{"compound": "OsLi2O4", "space_group": "P-1", "method": "r2SCAN meta-GGA", "cohesive energy per atom with spin-orbit coupling (SOC) [eV per atom]": 4.82}
{"compound": "Ta2O5", "space_group": "C2", "method": "r2SCAN meta-GGA", "cohesive energy per atom with spin-orbit coupling (SOC) [eV per atom]": 6.85, "lab value": "Ta2O5 (rhombic): cohesive energy = 7.1745 eV per atom (0 K)"}
{"compound": "WS2", "space_group": "P-6m2", "method": "r2SCAN+rVV10", "cohesive energy per atom with spin-orbit coupling (SOC) [eV per atom]": 5.60, "lab value": "WS2 (P63/mmc): cohesive energy = 5.71 eV per atom (heats of formation)"}